orthorhombic La₂SiO₄Se(010) [Pbcm, #57], top layer La, then 2 O, from the bulk band edges | DFT (r2SCAN) | surface ionization energy 4.1 eV
monoclinic Sn₃Ca₂O₈(110) [C2/m, #12], top layer O, then O and Ca | DFT (r2SCAN) | computed gap at face 2.58 eV
tetragonal Li₂BaO₂ [I4₁/amd, #141] | PBEsol+D3 (remark: doubtful: it includes the strain energy of another functional's geometry) | formation energy -2.0 eV/atom
Y3Cu [P4/mmm], (110) surface, 7.3 Å film | DFT (r2SCAN) | mean distance to the nearest neighbour 3.026 Å | distance between the film's outermost nuclei 4.758 Å | shortest distance between two atoms 2.878 Å
orthorhombic Tl₄SF₂ [Cmcm, #63] | r2SCAN+rVV10 | formation energy -1.2 eV/atom
V2O3 [P21/c] | hybrid DFT (HSE06) | computed band gap 2.3 eV; vs observed: V2O3 (phase not stated): band gap = 0.6 eV (approximate, insulating phase below about 150 K)
RbPbNbSe4 [P21/m] | r2SCAN+rVV10 | volume 32 Å³/atom
orthorhombic Pb₄SSe₃ [Cmmm, #65] | PET-OMat-S (machine-learned potential) | formation energy -0.6 eV/atom